First-principles data

At the r2SCAN meta-GGA level, SrLa4Ge3 (space group P-6c2) shows a ΔHf of -0.8 eV per atom.

At the r2SCAN+rVV10 level, trigonal Cs3Sb2I3Br6 (space group P3m1) shows a density of 4.50 g cm⁻³, an energy above the convex hull of competing phases of 6 meV atom⁻¹ and a cohesive energy Ec of 2.75 eV per atom.

According to GGA-PBEsol, hexagonal Be (space group P6_3/mmc) (+2.4% uniaxial strain along [0001], other dimensions held) has a c-axis ρe-ph at room temperature of 5.114 μΩ cm and a conduction-electron mean free path at room temperature of 60.95 nm. In the lab, unstrained Be (hexagonal, P63/mmc) shows a resistivity of 3.58 μΩ cm (single crystal, along c, 273 K).

According to r2SCAN+rVV10, orthorhombic Y3Tl5 (space group Cmcm) has a net magnetization of 0.0 Bohr magnetons per atom.

According to PBE+D3(BJ), a two-dimensional crystal of trigonal HfSeTe (space group P3m1) (4 layers) has a cleaving energy of 0.5 J/m^2.

At the r2SCAN meta-GGA level, rhombohedral KLa5Ti5O18 (space group R3) shows a shear modulus G of 83 GPa and a Young's modulus of 214 GPa.

According to HSE06 hybrid DFT, hexagonal BaPb2P2 (space group P6_3/mmc) has a calculated direct band gap of 0.48 eV.

According to r2SCAN meta-GGA, hexagonal FeNbN2 (space group P6_3/mmc) has a density of 7.20 g cm⁻³, an energy above the convex hull of competing phases of 109 meV atom⁻¹, a cohesive energy Ec of 5.82 eV per atom and a density of states at the Fermi level of 0.23 per eV per atom.

At the HSE06@PBE level, zinc-blende ZnSe (space group F-43m) (+1% uniaxial strain along [001]) shows a calculated band gap of 2.3 eV. Experiment gives unstrained ZnSe (cubic, F-43m) a band gap of 2.67 eV (300 K).

According to GGA-PBEsol, CuPt-ordered InGaP2 (space group R3m) has a volume of 23 Å^3/atom.

According to VASP (PBEsol with hybrid band edges), WSe2 with Nb impurities at 10^19.4 cm⁻³, grown at 675 °C under conditions corresponding to 0.1 on a scale from anion-poor (0) to anion-rich (1) has a base-10 logarithm of the hole concentration per cm³ of 18.55 and a μ − μ_sat of -0.421 eV.

At the r2SCAN meta-GGA level, tetragonal BaFe2P2 (space group I4/mmm) shows a ΔHf of -0.8 eV per atom.

At the HSE06 hybrid DFT level, tetragonal Tl2Mg3Te4 (space group P4_2/nnm) shows a calculated direct band gap of 2.04 eV.

At the DFT-LDA level, a two-dimensional crystal of CdCl2-type CoCl2 (space group R-3m) (3 layers) shows a cleaving energy of 0.2 J/m^2.

According to r2SCAN+U, monoclinic V4O7 (space group P2_1/c) has a density of 4.42 g cm⁻³, an energy above the convex hull of competing phases of 91 meV atom⁻¹ and a density of states at the Fermi level of 0.22 per eV per atom.

According to PET-MAD-S 1.6 (machine-learned potential), hexagonal MgZnO2 (space group P-6m2) (-1% biaxial strain in the (0001) plane) has a total energy per atom referenced to zero strain of 1.760 meV atom⁻¹ and a ⟨σ∥⟩ (tension positive) of -2.602 GPa.